* Sc2Te3 in P-3m1: r2SCAN+rVV10 unit cell volume (5 atoms) 153.8 Å³
* BaIn2Ge2As2 in R-3m, #166: r2SCAN+rVV10 unit cell volume (hexagonal axes, 21 atoms) 582.8 Å³, volume per atom 27.75 Å³